Crystal, Space group, Method, Remark, Result
Mn5SiB2, I4/mcm, r²SCAN, -, max. phonon frequency 632 cm-1; average phonon wavenumber 334 cm-1; first-moment Debye temperature 641 K; largest phonon DOS gap 45 cm-1; ZPE 62.1 meV atom⁻¹; constant-volume specific heat capacity at 298 K 0.489 J/g·K
VPuTlO6, "C2, monoclinic", r²SCAN, -, max. phonon frequency 944 cm-1; highest long-wavelength LO phonon frequency ωLO 944 cm-1
suredaite (SnPbS3), -, r²SCAN+rVV10, -, max. phonon frequency 324 cm-1; average phonon wavenumber 178 cm-1; first-moment Debye temperature 341 K; largest phonon DOS gap 8 cm-1; ZPE 33.1 meV atom⁻¹; constant-volume specific heat capacity at 298 K 0.274 J/g·K
Ag4SrF12, "Im-3m, cubic", r²SCAN, "has imaginary modes; may be too low, without LO-TO splitting", max. phonon frequency 534 cm-1
WZnN2, "P63mc, hexagonal", r²SCAN, "may be too low, without LO-TO splitting", max. phonon frequency 873 cm-1
CaCuGeO4·H2O, "P21/c, monoclinic", r²SCAN, -, max. phonon frequency 3348 cm-1; highest long-wavelength LO phonon frequency ωLO 3348 cm-1; average phonon wavenumber 630 cm-1; first-moment Debye temperature 1209 K; largest phonon DOS gap 1141 cm-1; ZPE 117.2 meV atom⁻¹
orthorhombic VTbO3, -, r²SCAN+U, -, max. phonon frequency 676 cm-1; average phonon wavenumber 351 cm-1; first-moment Debye temperature 674 K; largest phonon DOS gap 54 cm-1; ZPE 65.3 meV atom⁻¹; constant-volume specific heat capacity at 298 K 0.373 J/g·K
BaMn2P2O8, "R-3, rhombohedral", r²SCAN+U, -, max. phonon frequency 1174 cm-1; average phonon wavenumber 435 cm-1; first-moment Debye temperature 835 K; largest phonon DOS gap 314 cm-1; ZPE 81.0 meV atom⁻¹; constant-volume specific heat capacity at 298 K 0.517 J/g·K